Formula, Space group, System, Functional, Remark, Result
SnZnGePAs, P1, -2% equibiaxial strain in (001), DFT (LDA), -, cell volume per atom 20 Å³ per atom
V4Ta2O9, P-3c1, -, r²SCANh, -, ΔHf -2.9 eV atom⁻¹
VTl2F6, Fm-3m, -, DFT-PBEsol, -, lowest optical-branch frequency at the BZ center (negative for an imaginary mode) 16.74 cm⁻¹
CrMn3Te4, P-3m1, -, DFT (r2SCAN), -, plasma frequency 1.28 eV; r.m.s. Fermi speed 1.63 ×10⁵ m/s; interconnect figure of merit ρλ 55.1 ×10⁻¹⁶ Ω m²; lowest free-carrier plasma energy 1.15 eV; Drude plasma energy (maximum over directions) 1.34 eV; electrical resistivity times electron mean free path (ρ·λ) for transport along the best axis 49.3 ×10⁻¹⁶ Ω m²
PtPd3V2, Pmm2, -, DFT (r2SCAN), -, magnetic moment 0.0 μB/atom
BeCdGe2P4, I-4, -, DFT (r2SCAN), -, K0 82 GPa
CuBiSrSe3, P2_1/m, -, r²SCAN+SOC, "The undoped crystal's own electrons and holes change the coefficient by 10 μV/K or more up to 10¹⁸ per cm³ at 300 K, up to 10¹⁹ at 600 K and up to 10²⁰ at 900 K, and the second set's often at heavier doping and lower temperature too. Those values, of which some even have their sign reversed, hang on the gap, and on giving electrons and holes the same relaxation time. r2SCAN usually makes a gap too narrow. HSE06 gives these bands a gap of 0.93 eV", "σ/τ (no doping, third principal direction, T = 300 K) 9.6e-05 ×10¹⁸ per Ω m s; σ/τ (no doping, third principal direction, T = 600 K) 0.0062 ×10¹⁸ per Ω m s; σ/τ (no doping, third principal direction, T = 900 K) 0.044 ×10¹⁸ per Ω m s"
RhCoCl6, R-3, -, DFT (r2SCAN), -, ρ_calc 3.833 g/cc; average nearest-neighbor distance 2.346 Å; unit-cell edge length a 5.944 Å; c-axis length 15.91 Å; average Cl-site bond length (2 nearest neighbors) 2.366 Å
orthorhombic Gd3NbO7(010) grown on rhombohedral KPrO2(10-14), -, -, r²SCAN+rVV10, -, interface separation energy 1.12 J/m^2; shortest distance across the interface 2.23 Å; interface dipole 1.89 eV
PdNi3La2Sb4, P-4m2, -, DFT (r2SCAN), -, N(EF) with SOC 0.39 per eV per atom
FeCoNi4, Pmm2, -, optB88-vdW, -, density of states within about 0.4 eV of the Fermi energy 1.134 states/eV per atom; spin polarisation in the vicinity of the Fermi level -57.90 %; maximum local spin moment 2.600 μ_B
MoCa3O6, R-3, "(21-34) surface, Ca-terminated, with CaO3 beneath, from the bulk band edges", hybrid DFT (HSE06), -, CBM depth below vacuum 2.3 eV
Au3Rb6BrCl2, C2/m, -, r²SCAN+rVV10, -, energy above the ground-state hull 64 meV/atom; cohesive energy Ec 2.87 eV atom⁻¹; ρ_calc 4.52 g/cc; SOC-corrected formation energy -1.122 eV atom⁻¹
Ni2Ba3LiN3, Cccm, -, DFT (r2SCAN), the magnetic order is undecided, highest magnetic moment on any atom 0.65 μ_B; μ0M 0.12 T; spin polarization ratio at the Fermi energy (absolute value) 18 %; E(lowest non-FM order) − E(FM) 0.0 meV per magnetic atom
BaRb2O2, P2_1/c, -, DFT (r2SCAN), -, r2SCAN gap without SOC 2.08 eV
Zr3S2Se4, R3, +1% uniaxial strain along [0001], rVV10, -, cell volume per atom 25 Å³ per atom